compound	symmetry	system	functional	remark	result
cassiterite (SnO2)	-	N_O–In_Sn complex	PBE0	N_O(+4) may not be converged; the host may rearrange around N_O(+4)	pairing energy ((In_Sn-N_O)³⁺ formed from In_Sn⁻ + N_O⁴⁺, positive = bound) 2.68 eV
alpha-quartz GeO2	-	H_i–Vac_Ge complex	HSE06 hybrid DFT	v_Ge–H_i(-3) may not be converged; v_Ge–H_i can rearrange into a lower defect; v_Ge(-4) may not be converged; v_Ge can rearrange into a lower defect	pairing energy ((Vac_Ge-H_i)³⁻ formed from Vac_Ge⁴⁻ + H_i⁺, positive = bound) 4.11 eV
cubic BAs	F-43m	H_i–Si_B complex	HSE06 hybrid DFT	-	pairing energy ((Si_B-H_i)⁰ formed from Si_B⁺ + H_i⁻, positive = bound) 1.15 eV
zinc-blende GaSb	-	H_i–Ga_Sb complex	HSE06 hybrid DFT	-	pairing energy ((Ga_Sb-H_i)⁻ formed from Ga_Sb²⁻ + H_i⁺, positive = bound) 1.41 eV
ZnTe	F-43m	H_i–Cl_Te complex	HSE06 hybrid DFT	the host may rearrange around Cl_Te(-1)	pairing energy (Fermi energy at the conduction band edge, positive = bound) 0.33 eV
beta-Ga2O3	C2/m	Ca on Ga's site next to Ti on Ga's site	r2SCAN meta-GGA	-	pairing energy ((Ca_Ga-Ti_Ga)⁺ formed from Ca_Ga⁰ + Ti_Ga⁺, positive = bound) 0.41 eV; pairing energy ((Ca_Ga-Ti_Ga)⁰ formed from Ca_Ga⁻ + Ti_Ga⁺, positive = bound) 0.70 eV
hexagonal La2O3	P-3m1	H_i–Hf_La complex	PBE0	-	pairing energy ((Hf_La-H_i)²⁺ formed from Hf_La⁺ + H_i⁺, positive = bound) 0.42 eV; pairing energy ((Hf_La-H_i)⁰ formed from Hf_La⁺ + H_i⁻, positive = bound) 0.37 eV
c-BN	-	Vac_N–Vac_B complex	HSE06 hybrid DFT	v_N can rearrange into a lower defect	pairing energy (Fermi energy at the valence band edge, positive = bound) 2.38 eV; pairing energy (Fermi energy at mid-gap, positive = bound) 3.47 eV; pairing energy (neutral defects, positive = bound) 5.44 eV
monoclinic HfO2	P2_1/c	Ca_Hf–Ba_Hf complex	r2SCAN meta-GGA	the host may rearrange around Ba_Hf–Ca_Hf(0); the host may rearrange around Ba_Hf(0); the host may rearrange around Ca_Hf(0)	pairing energy ((Ba_Hf-Ca_Hf)⁰ formed from Ba_Hf⁰ + Ca_Hf⁰, positive = bound) 1.70 eV
2H-WS2	P6_3/mmc	H_i–Cl_S complex	HSE06 hybrid DFT	-	pairing energy ((Cl_S-H_i)²⁺ formed from Cl_S⁺ + H_i⁺, positive = bound) -0.28 eV; pairing energy ((Cl_S-H_i)⁰ formed from Cl_S⁰ + H_i⁰, positive = bound) 1.08 eV; pairing energy ((Cl_S-H_i)⁻ formed from Cl_S⁰ + H_i⁻, positive = bound) 0.95 eV
zinc-blende InP	F-43m	Si on In's site next to Si on In's site	HSE06 hybrid DFT	-	pairing energy (Fermi energy at the valence band edge, positive = bound) -0.41 eV; pairing energy (Fermi energy at mid-gap, positive = bound) -0.41 eV; pairing energy (Fermi energy at the conduction band edge, positive = bound) -0.41 eV; pairing energy (neutral defects, positive = bound) -0.41 eV
bixbyite In2O3	-	F_i–Ga_In complex	HSE06 hybrid DFT	Ga_In–F_i(+1) can rearrange into a lower defect; Ga_In–F_i(+1) is lower with its parts further apart; Ga_In–F_i can rearrange into a lower defect; F_i(+1) can rearrange into a lower defect; F_i can rearrange into a lower defect	pairing energy ((Ga_In-F_i)⁺ formed from Ga_In⁰ + F_i⁺, positive = bound) 0.39 eV
cubic Y2O3	Ia-3	Hf_Y–Hf_Y complex	HSE06 hybrid DFT	-	pairing energy ((Hf_Y-Hf_Y)²⁺ formed from Hf_Y⁺ + Hf_Y⁺, positive = bound) -0.31 eV; pairing energy ((Hf_Y-Hf_Y)⁺ formed from Hf_Y⁰ + Hf_Y⁺, positive = bound) -0.03 eV; pairing energy ((Hf_Y-Hf_Y)⁰ formed from Hf_Y⁰ + Hf_Y⁰, positive = bound) 0.14 eV; pairing energy ((Hf_Y-Hf_Y)⁻ formed from Hf_Y⁻ + Hf_Y⁰, positive = bound) 0.26 eV
zircon (ZrSiO4)	-	P_Si–F_O complex	PBE0	the host may rearrange around F_O(-1)	pairing energy ((F_O-P_Si)⁰ formed from F_O⁻ + P_Si⁺, positive = bound) 1.96 eV
cubic GaP	-	H_i–O_P complex	HSE06 hybrid DFT	-	pairing energy ((O_P-H_i)²⁺ formed from O_P⁺ + H_i⁺, positive = bound) 0.59 eV; pairing energy ((O_P-H_i)⁰ formed from O_P⁺ + H_i⁻, positive = bound) 1.99 eV
4H-SiC	P6_3mc	Vac_Si–B_C complex	r2SCAN meta-GGA	B_C–v_Si can rearrange into a lower defect; v_Si can rearrange into a lower defect	pairing energy ((B_C-Vac_Si)³⁻ formed from B_C⁻ + Vac_Si²⁻, positive = bound) -0.02 eV